At the r²SCAN+rVV10 level, Tl₂BiScTe₄ (space group P2/m) shows an E_above_hull of 9 meV per atom, a cohesive energy per atom of 3.39 eV/atom, a theoretical density of 7.36 g/cm^3 and a formation enthalpy with spin-orbit coupling of -0.639 eV/atom.